rhombohedral WTi4C5 (space group R-3m, no. 166)
functional: GGA-PBE
unit-cell volume (hexagonal axes, 30 atoms): 304.9 Å³